Calculated properties

According to HSE06 + SOC, monoclinic Ba3Ta2S8 (space group P2/m, monoclinic) has a thermoelectric power of the undoped crystal at 900 K of -336 μV K⁻¹.
At the r²SCAN level, monoclinic Cu2ZnSiSe3S (space group Cm, monoclinic) shows a C46 of -0.6 GPa.
At the DFT-LDA level, trigonal TiZrSeTe3 (space group P3m1, trigonal) shows an atomic volume of 25.6 Å³ per atom.
According to r²SCAN, monoclinic Ca2V2O7 (space group C2/m, monoclinic) has a C46 of 16.1 GPa.
At the r²SCAN level, trigonal Tl6Si2O7 (space group P-3, trigonal) (remark: without LO-TO splitting) shows an ω_max(Γ) of 1028 cm⁻¹.
According to r²SCAN, CaLaCdCu (space group F-43m) has a mean density of states in a window of roughly ±0.2 eV centred on EF of 0.732 states/eV per atom, a mean Fermi speed of 4.113 10⁵ m/s, a GH of 20.36 GPa, a VRH Young's modulus of 53.27 GPa, an elastic constant C11 of 69.53 GPa and an elastic constant C12 of 34.79 GPa.
According to r²SCAN, tetragonal BaC4O4 (space group I4/mcm, tetragonal) (evaluated at temperature T = 600 K) has a frequency ω at which the normalized cumulative κL of 100 nm grains reaches 50% of 53 cm⁻¹.
At the r²SCAN level, tetragonal ZrNi4Al8 (space group I4/mmm, tetragonal) shows a shortest Ni–Al bond length of 2.47 Å and a shortest Zr–Al bond length of 2.87 Å.